Computed values

At the DFT (LDA) level, Heusler TiCu2Al shows a unit-cell volume (16 atoms) of 205.6 Å³.
According to DFT-PBEsol, Cs1 La1 Se6 Ti2 (P-6m2) has a unit-cell volume of 239.6 Å³, a number of formula units Z of 1 and a volume per atom of 23.96 Å³.
At the DFT-r2SCAN level, YMn2H6 (F-43m) shows a unit-cell volume (Z = 4) of 293.8 Å³ and a volume per atom of 8.160 Å³.
According to DFT-PBE, Bi1 In1 (F-43m) has a unit-cell volume (8 atoms) of 321.9 Å³ and a volume per atom of 40.24 Å³.
At the MACE-MPA-0 (machine-learned potential) level, C3 Si5 Sn2 (Cm) shows a unit-cell volume (20 atoms) of 326.2 Å³.
According to DFT-r2SCAN, stishovite (SiO2) (P42/mnm) has a unit-cell volume (Z = 2) of 46.74 Å³.
According to DFT-r2SCAN, Ba1 Hf2 O6 Pb1 (Pmm2) has a unit-cell volume (10 atoms) of 143.5 Å³.
According to DFT-r2SCAN, As2 Mg1 Zn2 (Ibca) has a unit-cell volume of 1700 Å³ and a number of formula units Z of 16.
At the HSE06+D3 level, Si2 Y1 (P6/mmm) shows a unit-cell volume (Z = 1) of 53.79 Å³ and a volume per atom of 17.93 Å³.
At the DFT-PBEsol level, Ga1 N1 Ti6 (R-3) shows a unit-cell volume (hexagonal axes) of 355.0 Å³, a number of formula units Z of 3 and a volume per atom of 14.79 Å³.
At the r2SCAN+SOC level, Ag3 Au3 Ca2 Ga4 (Imm2) shows a unit-cell volume (24 atoms) of 465.7 Å³ and a volume per atom of 19.40 Å³.
According to PET-MAD-S 1.6 (machine-learned potential), CaCuBi (F-43m) has a unit-cell volume (Z = 4) of 294.6 Å³.
At the DFT-r2SCAN level, Au1 O6 Sm3 (P-1) shows a unit-cell volume (Z = 1) of 144.5 Å³.
According to DFT (LDA), Al6 Ga1 Sb7 (R3m) has a unit-cell volume (hexagonal axes, Z = 3) of 1189 Å³.
According to DFT-HSE06, Co5 Ni1 Pt4 (Cmmm) has a unit-cell volume of 273.5 Å³ and a number of atoms in the cell of 20.
According to DFT-PBE, Cd1 O3 Zn2 (Cmc2_1) has a unit-cell volume of 331.0 Å³, a number of formula units Z of 4 and a volume per atom of 13.79 Å³.